Calculated properties

formula	symmetry	functional	result
Mg2SnGeP4	I-4	AM05	volume of the unit cell 381.4 Å³; number of formula units Z 2
lead(II) oxide (PbO)	Pnma	rev-vdW-DF2	cell volume V (Z = 4) 152.6 Å³
RuIr	R-3m	DFT-PBEsol	unit-cell volume (hexagonal axes, 12 atoms) 164.7 Å³
NbOs3	P63/mmc	DFT-r2SCAN	cell volume 119.2 Å³; number of atoms in the cell 8
Pt3PbP	P4/nmm	DFT-r2SCAN	unit-cell volume (10 atoms) 181.7 Å³; volume per atom 18.17 Å³
LiLuMgSe3	R3m	r2SCAN+rVV10	cell volume V (hexagonal axes, Z = 3) 444.6 Å³
Cs2SrSn2Se2S2	C2/m	DFT-r2SCAN	volume of the conventional unit cell (18 atoms) 615.5 Å³; volume per atom 34.19 Å³
CaAgSeI	R-3m	SevenNet-0+D3(BJ) (machine-learned potential)	cell volume (hexagonal axes, Z = 6) 677.1 Å³
AgCdInS3	Cm	PET-OMat-S (machine-learned potential)	unit cell volume (12 atoms) 307.0 Å³
Y3Sc2AlN6	P4/mmm	DFT-r2SCAN	unit cell volume (Z = 1) 153.5 Å³
Ca3SO5	Imm2	DFT-HSE06	cell volume V (Z = 2) 260.6 Å³; volume per atom 14.48 Å³
InAsTe3	Cm	r2SCAN+rVV10	unit-cell volume (10 atoms) 298.2 Å³
Ba4AlInSn2P2	Pm	DFT-PBEsol	unit-cell volume 343.9 Å³; number of formula units Z 1
ferric oxide (Fe2O3)	Imm2	r2SCAN+U	cell volume V 883.2 Å³; number of atoms in the cell 80
GaAl3N4	R3m	PET-MAD-S 1.6 (machine-learned potential)	conventional cell volume (hexagonal axes, 24 atoms) 256.2 Å³; volume per atom 10.68 Å³
CdPbSSe	R3m	CHGNet 0.3.0 (machine-learned potential)	unit cell volume (hexagonal axes) 303.8 Å³; number of formula units Z 3
Cu2InAlOSe3	P1	DFT-r2SCAN	unit cell volume (8 atoms) 158.6 Å³
Mg2PbGeAs4	I-4	BLYP	cell volume V (16 atoms) 475.0 Å³; volume per atom 29.69 Å³
Th3Al2C	P4132	DFT-r2SCAN	volume of the unit cell (Z = 4) 558.5 Å³
Ti2Pd9In	P4/mmm	DFT-r2SCAN	unit-cell volume 181.9 Å³; number of formula units Z 1
zirconium germanate (ZrGeO4)	Cmmm	DFT (LDA)	unit cell volume 132.2 Å³; number of formula units Z 2
Ti3BN	C2/m	DFT-r2SCAN	unit cell volume 232.2 Å³; number of formula units Z 4
bismuth vanadate (BiVO4)	Cmmm	DFT-PBEsol	unit cell volume (Z = 2) 152.1 Å³
RuO2	P42/mnm	PET-OMat-S (machine-learned potential)	volume of the unit cell (6 atoms) 63.69 Å³